Tl2MnCl2Br4 in I4/mmm
functional: DFT-r2SCAN
max. atomic spin moment m_s: 3.089 Bohr magnetons

CuNiGe3O8 in Cm, -0.75% biaxial strain in the (100) plane
functional: DFT-PBEsol
max. atomic spin moment m_s: 1.567 Bohr magnetons
strain energy: 1.483 meV/atom
mean biaxial stress (tension positive): -3.090 GPa